At the hybrid DFT (HSE06) level, the (103) face of anti-K2NiF4-type Ca4P2O (terminated by half a plane of Ca over P, from the bulk band edges) shows a conduction band minimum below the vacuum level of 0.3 eV.
According to r2SCAN+U, Sr3LaMnCrO8 (Amm2) has an elastic constant C11 of 268 GPa, an elastic constant C12 of 88.5 GPa, an elastic constant C13 of 87.1 GPa, an elastic constant C22 of 263 GPa, an elastic constant C23 of 84.4 GPa and an elastic constant C33 of 273 GPa.
According to r2SCAN+rVV10 with HSE06 band edges, cadmium-site chromium in Cd4TeSe3 (No. 25) (2h site at (0.5, 0.26, 0.54)) has a donor level (0/1+) above Ev of 0.42 eV and a donor level (0/1+) below Ec of 0.86 eV.
According to r2SCAN+rVV10, Zr2HfS2Se4 (No. 156) has an average electron effective mass of 0.54 m_0.
According to optPBE-vdW, the (11-20) face of SrCuSb (No. 194) (8.9 Å thick film) (remark: doubtful: it includes the strain energy of another functional's geometry) has a surface formation energy of 0.8 J m⁻².
According to HSE06+SOC, hole-type charge carriers in CsAlSiO4 (No. 33) has a Seebeck coefficient S at room temperature and doping concentration 1e+18 cm⁻³ of 727 uV/K, a Seebeck coefficient S at room temperature and doping concentration 1e+19 cm⁻³ of 529 uV/K, a Seebeck coefficient S at room temperature and doping concentration 1e+20 cm⁻³ of 335 uV/K and a Seebeck coefficient S at room temperature and doping concentration 1e+21 cm⁻³ of 158 uV/K.
At the DFT (r2SCAN) level, the (0001) face of MgZr5In3 (No. 193) shows a surface formation energy of 1.6 J m⁻².
At the r2SCAN with HSE06 band edges level, oxygen-site fluorine in Y4Si2O7S3 (No. 141) (Wyckoff site 16h, x = 0, y = 0.02, z = 0.17, growth conditions giving the lowest defect formation energy) shows a charge-state +1 formation energy (EF at the VB maximum) of -1.19 eV and a charge-state -1 formation energy (EF at the VB maximum) of 5.39 eV.
At the DFT (PBEsol) level, CdMgSSe (R3m) (+1.5% biaxial strain in the (0001) plane) (remark: doubtful) shows a one-third of the trace of the high-frequency dielectric tensor of 5.674 and a direction-averaged n(0) of 2.382.
At the r2SCAN+rVV10 with HSE06 band edges level, a barium-on-antimony antisite defect in BaSb2Se4 (No. 14) (Wyckoff site 4e at 0.4, 0.03, 0.59, growth conditions giving the lowest defect formation energy) (remark: further charges may be stable) shows a charge-state +1 formation energy (EF at the VB maximum) of 0.99 eV and a charge-state -1 formation energy (EF at the VB maximum) of 0.79 eV.
At the DFT (r2SCAN) level, EuPaIr2 (No. 59) shows a magnitude of the Eu spin magnetic moment with spin-orbit coupling of 6.67 μB.
When CsCl (Pm-3m) is measured, the cohesive energy is 3.27 eV per atom and the density is 3.988 g/cm³ (single crystal, 298 K). According to r2SCAN+rVV10, alpha-caesium chloride (No. 221) has an energy above the convex hull of 0.0 meV/atom, an E_coh of 3.39 eV atom⁻¹ and a mass density of 4.10 g/cm^3.
According to r2SCAN+rVV10, a film of hexagonal Ti(0001) on cubic TiPtSn(110) has a shortest nearest-neighbour distance across the interface of 2.67 Å and an interface dipole of 0.34 eV.
According to DFT (r2SCAN), Mg3BN3 (P4/mmm) has a ∂Pa/∂T at constant strain at room temperature of 4.7 MPa/K, a b-axis thermal pressure coefficient at room temperature of 4.7 MPa/K and a temperature derivative of thermal pressure in the c direction at room temperature of 2.7 MPa/K.
At the DFT (r2SCAN) level, Sr2Pt4Zn3Si (No. 115) shows a ⟨q_Bader⟩(Sr) of 1.44 e, a ⟨q_Bader⟩(Pt) of -1.19 e, a ⟨q_Bader⟩(Zn) of 0.38 e and a ⟨q_Bader⟩(Si) of 0.75 e.
According to r2SCAN+rVV10, NiSe4 (P2/m) has a formation energy of -0.2 eV atom⁻¹.
At the DFT (r2SCAN) level, La5MgCu4 (No. 123) shows a bare intraband plasma frequency ħω_p of 4.31 eV, a lowest principal unscreened plasma frequency of 3.71 eV, a lowest volume plasmon energy Ep of 10.88 eV, a LSPR quality factor −ε′/ε″ (λ = 633 nm) of 0.27, an opaque-surface solar absorptance α_sol of 40 % and a luminous transmittance of a 10 nm thick film of 28 %.
At the r2SCAN with HSE06 band edges level, N on S's site in Ag2MgSnS4 (P-42m) shows a zero-phonon line (ZPL) for hole capture at q = -1 of 0.90 eV, a lattice relaxation energy for hole capture by the -1 charge state of 0.24 eV and a photoluminescence peak energy for radiative recombination of a valence-band hole with the defect in charge state -1 of 0.65 eV.
According to DFT (r2SCAN), Sr6Mg5In (No. 65) has a hyperbolic bandwidth of 0.00 eV and an average imaginary part of the interband relative permittivity (800–2500 nm) of 21.
At the r2SCAN with HSE06 band edges level, Cl on Se's site in pyrite-type MgSe2 (Pa-3) (remark: further charges may be stable) shows an acceptor level (1−/0) above Ev of 1.38 eV and an acceptor level (1−/0) below Ec of 1.26 eV.
According to r2SCAN+U+rVV10, K2LiMoCl6 (No. 166) has an average electron effective mass of 2.40 m_0.
At the DFT (r2SCAN) level, Hf20RhAg3Sn12 (No. 162) shows a magnetic moment of 0.0 μ_B/atom.
According to M06, Ca5Se4Te (No. 87) (under biaxial strain of -3% in the (001) plane, other dimensions fixed) has a calculated Eg of 3.5 eV.
At the DFT (r2SCAN) level, Sc3Mg (No. 194) shows a dip position in the reflection spectrum of 630 nm and a dip reflectivity R_dip of 48 %.
At the hybrid DFT (HSE06) level, Co3Cd2B2 (No. 65) shows a density of states within about 0.2 eV of the Fermi energy of 0.227 states/eV per atom, a spin polarisation near the Fermi level of -17.53 % and a highest spin magnetic moment among all atomic sites of 1.969 μB.
According to DFT (r2SCAN), LaCoZn2Ga (No. 123) has a saturation magnetization of 0.11 T and a degree of spin polarisation at the Fermi energy of -20 %.
At the r2SCAN+rVV10 with HSE06 band edges level, orthorhombic Rb2PtS2(013)/cubic Si(110) shows a valence band offset (Rb2PtS2 relative to Si) of -1.08 eV and a conduction band offset (Rb2PtS2 relative to Si) of 0.213 eV.
At the r2SCAN+SOC level, hole-type charge carriers in ScAlSe3 (No. 40) shows a Seebeck coefficient S at T = 900 K and doping concentration 1e+18 cm⁻³ of 616 uV/K, a Seebeck coefficient S at T = 900 K and doping concentration 1e+19 cm⁻³ of 418 uV/K, a Seebeck coefficient S at T = 900 K and doping concentration 1e+20 cm⁻³ of 226 uV/K and a Seebeck coefficient S at T = 900 K and doping concentration 1e+21 cm⁻³ of 90 uV/K.
At the r2SCAN+rVV10 level, BaAuPuTe3 (Cmcm) shows an average electron effective mass of 7.00 m_0.
At the hybrid DFT (HSE06) level, Cs2NaTlBr6 (No. 225) shows a calculated direct gap Eg^dir of 1.93 eV, a calculated E_gap with SO coupling of 1.82 eV and a calculated SOC-corrected minimum direct gap of 1.82 eV.
At the B3LYP level, CsK2Cu3As2 (No. 166) (at p = 2 GPa) shows a calculated Eg of 2.6 eV.
According to r2SCAN+rVV10 with HSE06 band edges, the tetragonal Pt3Ge(101)/trigonal MgO2H2(0001) interface (remark: this method failed a lab check: a barrier's change between two metals on one substrate) has an n-type barrier height of 5.46 eV and a p-type barrier height of 1.09 eV.